Calculated properties

BaHgSe2 (barium mercury selenide) in Pmc2_1, Ba on the Hg site, 2b site (0.5, 0.14, 0.51) | r²SCAN+rVV10 with HSE06 band edges | charge-state transition level (1+/0) referenced to the VBM 0.35 eV | charge-state transition level (1+/0) under the CBM 1.22 eV